{"compound": "ordered Zr2.5Ti0.5N", "space_group": "Pmma", "method": "r²SCAN", "volume [Å³ per atom]": 17.4}